Simulation summary

ordered Cd0.5Zn0.5Se (Pmn2_1); PBEsol; lowest zone-center optical phonon frequency (negative if imaginary) 33.74 cm⁻¹; direction-averaged lattice contribution to the thermal conductivity at 300 K 5.108 W/(m·K); orientation-averaged phonon thermal conductivity at 300 K for isotopically pure material 5.200 W/(m·K)
Ni2CoIrSc4 (R-3m), hafnium-on-scandium substitution (Hf_{Sc}) (8-fold site), 1 in 16; HSE06; N(E) within ~0.4 eV of EF 0.484 states/eV per atom
NaRu2(P2O7)2 (P-1); r2SCAN; saturation magnetization 0.14 T; P(EF) -100 %
WTaTeSe3 (Pm); r2SCAN+rVV10; mean Bader charge on tantalum atoms 1.59 e; mean Bader charge on tungsten atoms 1.00 e; mean Bader charge on tellurium atoms -0.36 e; mean Bader charge on selenium atoms -0.75 e
Co3Ga (Fm-3m); r2SCAN; magnetization M 1.3 μB/atom
a-HfO2–SiO2 (76 mol% HfO2, 24 mol% SiO2); r2SCAN+rVV10 (remark: a learned potential made the glass; this method failed its lab check; its conductivities tend to be low); Allen-Feldman thermal conductivity at 100 K 0.354 W/(m·K); Allen-Feldman thermal conductivity at 150 K 0.484 W/(m·K); Allen-Feldman thermal conductivity at 200 K 0.583 W/(m·K); Allen-Feldman thermal conductivity at 250 K 0.656 W/(m·K); Allen-Feldman thermal conductivity at 400 K 0.780 W/(m·K); Allen-Feldman thermal conductivity at 500 K 0.820 W/(m·K)
Sc4ZnGa3 (R-3m); r2SCAN; single-crystal elastic constant C11 173 GPa; single-crystal elastic constant C12 51.7 GPa; single-crystal elastic constant C13 28.8 GPa; single-crystal elastic constant C33 195 GPa; single-crystal elastic constant C44 38.2 GPa; single-crystal elastic constant C14 -30.0 GPa
BeSeO3·H2O (P2_12_12_1), lithium at an interstitial site (Li_{i}); r2SCAN with HSE06 band edges (remark: further charges may be stable); no-phonon line energy for hole trapping by the defect in charge state 0 3.71 eV; reorganisation energy λ for hole capture by a centre of charge 0 2.44 eV; luminescence band maximum for radiative capture of a hole by the defect with charge 0 1.27 eV; full width at half maximum of the emission band at 300 K for hole capture at charge 0 0.98 eV
Pt5Co24 (I-43m); r2SCAN; max. atomic moment 2.02 Bohr magnetons; saturation magnetization 1.61 T; magnitude of the spin polarization at the Fermi level 71 %; energy by which FM order is favored over the best competing order 191 meV per magnetic atom
Hg3CuO4 (C2/c); r2SCAN+U; G 18 GPa; elastic modulus (E) 48 GPa
CdNi4Ce (F-43m); r2SCAN; Ce magnetic moment -0.06 Bohr magnetons; Ni magnetic moment 0.04 Bohr magnetons
wurtzite gallium arsenide (P6_3mc), +1.5% biaxial strain in the (11-20) plane; LDA; ΔE vs. the undeformed cell 4.892 meV/atom; average in-plane stress (tensile positive) 2.282 GPa